Crystal  Space group  Case  Method  Remark  Result  measured
α-tungsten monoboride  I4₁/amd  -  DFT (r2SCAN)  -  average linear CTE at 100 K 2.6 ppm/K; average linear CTE at 200 K 4.3 ppm/K; average linear CTE at room temperature 5.4 ppm/K; average linear CTE at 400 K 6.0 ppm/K; average linear CTE at 500 K 6.3 ppm/K; average linear CTE at 700 K 6.7 ppm/K  linear thermal expansion coefficient 6.9 10⁻⁶/K (ceramic)
AlPd₂Sr  P6₃/mmc  -  DFT (r2SCAN)  -  Sr 4d contribution to N(E_F) in states per eV per Sr atom 0.38; Pd 4d contribution to N(E_F) in states per eV per Pd atom 0.16; Al 3p contribution to N(E_F) in states per eV per Al atom 0.52  -
BeCdGe2As4  I-4  -  DFT (r2SCAN)  -  atomic volume 22 Å³/atom  -
GeK₃Ni₃O₁₇Ta₃  P3m1  -  DFT (r2SCAN)  -  shear modulus G 117 GPa; Young's modulus E 293 GPa  -
CsHoHgTe3  Cmcm  -  hybrid DFT (HSE06)  4f levels left out  calculated E_g (direct) 1.70 eV; calculated E_g (with SOC) 1.47 eV; calculated lowest direct bandgap including spin-orbit interaction 1.47 eV  -
Rb3Y2US6  C2/m  -  r²SCAN+rVV10  -  N_V (300 K) 4.4e+20 cm⁻³; energy separation to the next valence band of the same spin 0.00 eV; energy separation between the spin-up and spin-down valence-band maxima 2.62 eV  -
Pd₁₂V  Im-3  -  DFT (PBEsol)  -  D(E) averaged from about 0.4 eV below to about 0.4 eV above E_F 1.242 states/eV per atom  -
amorphous Ge45Se55  -  -  r²SCAN with HSE06's shift  a learned potential made the glass; this method failed a lab check: Tauc gap, between like materials  calculated optical band gap E_g from the Tauc plot 1.141 eV  -
CoNi₂PtSi₄  Pm  +1% uniaxial strain parallel to [100]  DFT (r2SCAN)  -  longest Co bond length in the first coordination shell 2.770 Å; average lateral strain -0.373 %  -
CoNbZn₂  F-43m  -  DFT (r2SCAN)  -  per-atom electron population of the occupied Nb(4d) states 5.0; occupied Nb 4d band center relative to the Fermi level -2.63 eV; per-atom electron population of the occupied Co(3d) states 7.9; occupied Co 3d band center relative to the Fermi level -2.15 eV; per-atom electron population of the occupied Zn(3d) states 9.9; occupied Zn 3d band center relative to the Fermi level -7.75 eV  -
GaRh₂V  Fm-3m  -  MS-PBEl  -  formation energy from the elements -0.6 eV per atom  -
Pt₁₂ScSn₃  P4/mmm  V_Sn⁰ center (site 2 of 2), 32-atom simulation cell  DFT (PBEsol)  -  D(E) averaged from about 0.4 eV below to about 0.4 eV above E_F 0.580 states/eV per atom  -
CaRb₂Se₄Zn₂  C2/m  (010) face, thickness t = 6.2 Å  DFT (r2SCAN)  -  surface electron affinity 2.6 eV  -
Pr2NiO4  Cmce  -  r²SCAN+U  -  shear modulus G 73.9 GPa; Young's modulus E 190 GPa; ν 0.29; density ρ 7.19 g/cm^3; bulk modulus 147 GPa; A^U 0.41  -
Ag₃S₄Ta  P-43m  Ni_Ta center  DD-RSH-CAM  further charges may be stable  (1-/0) acceptor level above the valence band 0.74 eV; (1-/0) acceptor level below the conduction band 2.98 eV; (2-/1-) double acceptor level above the valence band 2.37 eV; (2-/1-) double acceptor level below the conduction band 1.35 eV; (3-/2-) triple acceptor level above the valence band 2.77 eV; (3-/2-) triple acceptor level below the conduction band 0.95 eV  -
antiperovskite CSc₃Sn  -  -  DFT (r2SCAN)  -  first-neighbor distance r(Sc–C) 2.26 Å; first-neighbor distance r(Sc–Sn) 3.20 Å  -
Na(O2)F2  P-1  -  hybrid DFT (HSE06)  -  calculated band-gap energy 2.0 eV  -
YZrCo6  R3m  -  DFT (r2SCAN)  -  net magnetization 1.0 μ_B/atom  -
Cu₄Mg₃Sc  P4/mmm  -  DFT (r2SCAN)  -  Sc 3d contribution to N(E_F) in states per eV per Sc atom 1.22; Cu 3d contribution to N(E_F) in states per eV per Cu atom 0.080  -
Tl2ReCl2Br4  C2/m  (001) surface, 5.9 Å film  HLE16  not the ground state  surface electron affinity 5.9 eV  -
Ca₃CuNi₈  R-3m  -  DFT (r2SCAN)  -  Drude plasma energy ħΩ_p 3.18 eV; v_F,rms 2.89 ×10⁵ m/s; figure of merit ρ_0λ 15.9 ×10⁻¹⁶ Ω m²; smallest intraband plasma frequency 2.57 eV; plasma frequency along the direction where it is highest 3.45 eV; resistivity–mean free path product along the best axis 14.1 ×10⁻¹⁶ Ω m²  -
ordered Ge₀.₂₅Si₀.₇₅  P-4m2  (100) face, a half layer of Si termination above GeSi, from the bulk band edges  hybrid DFT (HSE06)  -  surface electron affinity 4.5 eV  -
NbPt₂  Immm  In_Pt center, on 1 of 18 sublattice sites  DFT (r2SCAN)  -  cell length a 2.821 Å; b lattice parameter 3.994 Å; length of lattice vector c 8.526 Å; average distance from the dopant site to its 12 nearest neighbors 2.869 Å; atomic volume change ΔΩ/Ω_0 1.240 %  -
GaNi₂Pt  P4/mmm  -  DFT (r2SCAN)  -  imaginary part of the dielectric constant due to interband transitions at 3 eV 12; imaginary part of the dielectric constant due to interband transitions at 5 eV 6.8  -